Calculated properties

According to DFT-HSE06, the (11-20) surface of CoAuS2 (R-3m) (ending in CoAuS2 over CoAuS2, from the bulk band edges) has a surface ionization energy of 5.91 eV. According to DFT-r2SCAN, HfPtIn (#190) has a field gradient Vzz (In) of 7.12 ×10²¹ V/m² and a field gradient's asymmetry (In) of 0.40. According to DFT-r2SCAN, Pd2Co3Pt2Ni (#119) (-1.5% isotropic strain within the (100) plane) has a volume of 13.1 Å³/atom. At the DFT-r2SCAN level, ZnGeAsP (I212121) (at 300 K) shows a frequency below which heat is carried in 100 nm grains (50%) of 70 cm-1 and a frequency below which heat is carried in 100 nm grains (90%) of 151 cm-1. According to DFT-r2SCAN, MnThSe3 (#63) has a distance to the next valence band of its spin of 0.41 eV. At the DFT-r2SCAN level, Sc3OsO (Cmcm) shows a wavelength (dip in reflectance) of 400 nm and a reflectance (dip in reflectance) of 43 %. At the r2SCAN+rVV10 level, RbPaOS2 (#11) shows a volume of 27.1 Å³/atom. At the DFT (LDA) level, ordered Ba0.25Sr0.75S (#123) shows a lowest optical phonon at the zone centre (negative if imaginary) of 52.96 cm⁻¹. At the DFT-r2SCAN level, Sr3(BO3)P (#194) (temperature: 300 K) shows a frequency below which heat is carried in 100 nm grains (50%) of 64 cm-1 and a frequency below which heat is carried in 100 nm grains (90%) of 195 cm-1. According to DFT-HSE06, TiHg (#129) (remark: without LO-TO splitting) has a highest zone-center phonon frequency of 291 cm-1. According to DFT-HSE06, InAl6P7 (#160) has a computed band gap of 1.71 eV. According to r2SCAN+rVV10, AgTe3 (#229) has a mean phonon frequency (Ag) of 62 cm-1 and a mean phonon frequency (Te) of 93 cm-1. According to DFT-r2SCAN, Li3Pd3Zn2 (#160) has a mean Bader basin volume (Li) of 3.3 Å³, a mean Bader basin volume (Pd) of 22.6 Å³ and a mean Bader basin volume (Zn) of 15.5 Å³. According to r2SCAN shifted to the HSE06 gap, Sr2AgSbO6 (#14) has a refractive index at 589 nm (along c) of 1.92, a refractive index at 589 nm (along b) of 2.69 and a refractive index at 589 nm (perpendicular to the bc plane) of 2.96. At the r2SCAN shifted to the HSE06 gap level, SmBi2O4I (#123) (remark: 4f levels left out) shows a computed onset above band gap of 0.50 eV, an onset of direct absorption at 10 per μm of 3.48 eV, a direct absorption at 589 nm of 0.00 per μm and an efficiency of an ideal solar cell 0.5 μm thick by direct absorption of 8.1 %. According to r2SCAN+SOC, the (001) surface of cubic barium disilicide (15.0 Å thick layer) (remark: doubtful: it includes the strain energy of another functional's geometry) has a surface energy of 0.79 J/m2.